Computed values

tetragonal Nb3Si(120) grown on cubic Si(100) by r2SCAN+rVV10 (remark: this method failed a lab check: work of separation) → interface separation energy 3.24 J/m²
R-3m NaTlO2(10-14) on Amm2 BaTiO3(010) by r2SCAN+rVV10 → interface separation energy 0.859 J/m², minimum interfacial distance 1.77 angstrom, interfacial dipole shift -1.42 eV
Co(0001) on TiO2(101) (rutile structure) by r2SCAN+rVV10 (remark: this method failed a lab check: a work of adhesion's change between two substrates) → work of interfacial separation per unit area 1.35 J/m², metal–substrate work of adhesion Wa (not exceeding 2σ_metal) 1.35 J/m², Young contact angle θY 118 degrees
hexagonal MoS2(0001) grown on rhombohedral CaPdF6(01-12) by r2SCAN+rVV10 → interface separation energy 0.197 J/m², minimum interfacial distance 2.73 angstrom, interfacial dipole shift -0.656 eV
P2/c ZnWO4(110) on P21/c La2SiO5(10-1) by r2SCAN+rVV10 → interface separation energy 1.05 J/m², minimum interfacial distance 1.87 angstrom, interfacial dipole shift 1.71 eV
P63/mmc Pr(0001) on P63mc CdSe(11-20) by r2SCAN+rVV10 (remark: this method failed a lab check: work of separation) → interface separation energy 1.85 J/m²
cubic LaN(100) grown on monoclinic La2SiO5(10-1) by r2SCAN+rVV10 → interface separation energy 0.77 J/m², minimum interfacial distance 2.43 angstrom, interfacial dipole shift -0.31 eV
hexagonal SrAgP(0001) grown on cubic CaF2(111) by r2SCAN+rVV10 → interface separation energy 0.34 J/m², minimum interfacial distance 2.47 angstrom, interfacial dipole shift 0.31 eV
hexagonal La(0001) grown on monoclinic La2SiO5(010), coincidence cell 2 by r2SCAN+rVV10 (remark: this method failed a lab check: work of separation) → interface separation energy 1.20 J/m²
monoclinic AlGa3N4(010) [wurtzite (11-20)] grown on orthorhombic RbO(011) by r2SCAN+rVV10 → interface separation energy 0.60 J/m², minimum interfacial distance 1.93 angstrom, interfacial dipole shift 2.49 eV
cubic NiSi2(110) grown on monoclinic InGa3N4(010) [wurtzite (11-20)] by r2SCAN+rVV10 (remark: this method failed a lab check: work of separation) → interface separation energy 1.68 J/m²
cubic Co(111) grown on hexagonal GaN(0001)A by r2SCAN+rVV10 (remark: this method failed a lab check: work of separation) → interface separation energy 3.28 J/m²
hexagonal Pd2Si(11-21) grown on cubic YMg(111) by r2SCAN+rVV10 → interface separation energy 2.93 J/m², minimum interfacial distance 2.76 angstrom, work function difference (film minus the substrate) 2.30 eV
Mn5Si3-type Ti5Si3(10−10) covered by Pd(111) by r2SCAN+rVV10 (remark: this method failed its lab check) → work of interfacial separation per unit area 4.83 J/m², metal–substrate work of adhesion Wa (not exceeding 2σ_metal) 3.78 J/m², Young contact angle θY 0 degrees
Mo(110) on Mo-ended MoC(0001) (tungsten carbide structure) by r2SCAN+rVV10 → work of interfacial separation per unit area 5.71 J/m², metal–substrate work of adhesion Wa (not exceeding 2σ_metal) 5.71 J/m², Young contact angle θY 46 degrees, equilibrium interface separation deq 2.33 angstrom
cubic HfN(100) grown on hexagonal WSe2(0001) by r2SCAN+rVV10 (remark: this method failed a lab check: work of separation) → interface separation energy 0.87 J/m²
rhenium diboride-type ReB2(11−20) covered by Li(110) by r2SCAN+rVV10 → work of interfacial separation per unit area 3.04 J/m², metal–substrate work of adhesion Wa (not exceeding 2σ_metal) 1.10 J/m², Young contact angle θY 0 degrees, equilibrium interface separation deq 1.67 angstrom
cubic Cu(100) grown on cubic KMgF3(100) by r2SCAN+rVV10 (remark: this method failed a lab check: work of separation) → interface separation energy 0.508 J/m²
cubic BaTe(100) grown on TiO2(101) (I41/amd) by r2SCAN+rVV10 → interface separation energy 0.811 J/m², minimum interfacial distance 2.58 angstrom, interfacial dipole shift -0.821 eV
orthorhombic BaTiO3(010) grown on orthorhombic SrY2O4(001) by r2SCAN+rVV10 → interface separation energy 1.80 J/m², minimum interfacial distance 1.96 angstrom, interfacial dipole shift 0.55 eV
AgMg(110) on NbC(001) (rock salt structure) by r2SCAN+rVV10 → work of interfacial separation per unit area 1.59 J/m², metal–substrate work of adhesion Wa (not exceeding 2σ_metal) 1.59 J/m², Young contact angle θY 63 degrees, equilibrium interface separation deq 2.48 angstrom
TiSi2(001) (Fddd) grown on cubic Ir(111) by r2SCAN+rVV10 → interface separation energy 5.52 J/m², minimum interfacial distance 2.44 angstrom, work function difference (film minus the substrate) -1.88 eV
P21/m ZrTe3(001) on C2/m MgV2O6(001) by r2SCAN+rVV10 (remark: this method failed a lab check: work of separation) → interface separation energy 0.253 J/m²
Fm-3m Pd(100) on I-4 Cu2ZnGeTe4(001) by r2SCAN+rVV10 (remark: this method failed a lab check: work of separation) → interface separation energy 2.61 J/m²